First-principles data

La₂MgIr₅B₂ (P4/mbm)
functional: r2SCAN
⟨q_Bader⟩(La): 1.48 e
⟨q_Bader⟩(Mg): 1.60 e
⟨q_Bader⟩(Ir): -0.94 e
⟨q_Bader⟩(B): 0.06 e

CaPtCu (Imma)
functional: r2SCAN
⟨q_Bader⟩(Ca): 1.35 e
⟨q_Bader⟩(Pt): -1.20 e
⟨q_Bader⟩(Cu): -0.15 e

HfTiBiAs (P6̄m2)
functional: r2SCAN
⟨q_Bader⟩(Hf): 1.57 e
⟨q_Bader⟩(Ti): 1.34 e
⟨q_Bader⟩(Bi): -1.13 e
⟨q_Bader⟩(As): -1.78 e

YSc4Se6 (Cmcm)
functional: r2SCAN
⟨q_Bader⟩(Y): 1.95 e
⟨q_Bader⟩(Sc): 1.64 e
⟨q_Bader⟩(Se): -1.42 e